Calculated properties

Within r2SCAN, orthorhombic In2ZnPt2PdZr3 (Amm2) is found to have an imaginary part of the dielectric constant due to interband transitions at 0.5 eV of 22, an imaginary part of the dielectric constant due to interband transitions at 0.75 eV of 32, an imaginary part of the dielectric constant due to interband transitions at 1 eV of 24, an imaginary part of the dielectric constant due to interband transitions at 1.25 eV of 21, an imaginary part of the dielectric constant due to interband transitions at 1.5 eV of 24 and an imaginary part of the dielectric constant due to interband transitions at 2 eV of 27.
Within r2SCAN, hexagonal TiNbNi6 intermetallic (P-6m2) is found to have an imaginary part of the dielectric constant due to interband transitions at 0.5 eV of 17, an imaginary part of the dielectric constant due to interband transitions at 0.75 eV of 26, an imaginary part of the dielectric constant due to interband transitions at 1 eV of 28, an imaginary part of the dielectric constant due to interband transitions at 1.25 eV of 42, an imaginary part of the dielectric constant due to interband transitions at 1.5 eV of 44 and an imaginary part of the dielectric constant due to interband transitions at 2 eV of 46.
Within r2SCAN, cubic V3Co intermetallic (Pm-3n) is found to have an imaginary part of the dielectric constant due to interband transitions at 3 eV of 18 and an imaginary part of the dielectric constant due to interband transitions at 5 eV of 11.
orthorhombic calcium zinc germanide (Ca2Zn5Ge) (Cmcm) was studied in r2SCAN, where its imaginary part of the dielectric constant due to interband transitions at 3 eV equals 11 and its imaginary part of the dielectric constant due to interband transitions at 5 eV equals 5.4.